Calculated properties

Within r2SCAN, hexagonal Mg₃PtIn₃ [P6₃/mmc] is found to have a states at the Fermi level of 0.31 per eV per atom.
monoclinic Ba₆BiSe₂I₃ [C2/m] was studied in r2SCAN+rVV10, where its states at the Fermi level equals 0.37 per eV per atom.
Within r2SCAN, Ti4Sb [Imma] is found to have a states at the Fermi level of 0.75 per eV per atom.
Within r2SCAN, trigonal Hf₂C [P3̄m1] is found to have a states at the Fermi level of 0.57 per eV per atom.
tetragonal Ca₂Cu₃AgGe₄ [P4̄m2] was studied in r2SCAN, where its states at the Fermi level equals 0.35 per eV per atom.
orthorhombic ordered SnAs₀.₅P₀.₅ [Amm2] was studied in r2SCAN, where its states at the Fermi level equals 0.27 per eV per atom.
HfCoCuIn [F-43m] was studied in r2SCAN, where its states at the Fermi level equals 0.32 per eV per atom.
Within r2SCAN, orthorhombic SrRhSn₂ [Cmcm] is found to have a states at the Fermi level of 0.43 per eV per atom.
rhombohedral BaSc₂Pt₉ [R3̄m] was studied in r2SCAN, where its states at the Fermi level equals 0.79 per eV per atom.
tetragonal Ca₂ZnIn [P4/mmm] was studied in r2SCAN, where its states at the Fermi level equals 0.51 per eV per atom.
Within r2SCAN, monoclinic MgAu₇Ga₂Bi₂ [C2/m] is found to have a states at the Fermi level of 0.39 per eV per atom.
Within r2SCAN, tetragonal Ca₂Ni₇AlP₃ [I4̄m2] is found to have a states at the Fermi level of 0.48 per eV per atom.
Within r2SCAN, TbCo4B [P6/mmm] is found to have a states at the Fermi level of 0.55 per eV per atom.
tetragonal La₂MnAuC [P4/mmm] was studied in r2SCAN, where its states at the Fermi level equals 0.63 per eV per atom.
monoclinic PdTeSe₄ [C2/m] was studied in r2SCAN+rVV10, where its states at the Fermi level equals 0.096 per eV per atom.
Within r2SCAN, Lu5Zr3Ni16As12 [P-62m] is found to have a states at the Fermi level of 0.49 per eV per atom.